DFT results

Compound	Space group	Functional	Result
K2CuFe(CN)6	C2/m	r²SCAN	Cu NQCC (absolute value) 85.0 MHz; max. NQR freq. (Cu) 42.5 MHz; electric field gradient (EFG) V_zz at iron nuclei 0.79 ×10²¹ V/m²; Fe quadrupolar asymmetry parameter η_Q 0.59
RbKRu2S4	C2	r²SCAN+rVV10	K NQCC (absolute value) 0.993 MHz; max. NQR freq. (K) 0.500 MHz
Y3RhGa3Ge2	P-62m	r²SCAN	Ga NQCC (absolute value) 40.9 MHz; max. NQR freq. (Ga) 20.6 MHz; electric field gradient (EFG) V_zz at germanium nuclei -11.5 ×10²¹ V/m²; Ge quadrupolar asymmetry parameter η_Q 0.00; Ge NQCC (absolute value) 54.4 MHz; max. NQR freq. (Ge) 9.06 MHz
Mg30CoAlO32	P4/mmm	r²SCAN+U	Al NQCC (absolute value) 1.95 MHz; max. NQR freq. (Al) 0.586 MHz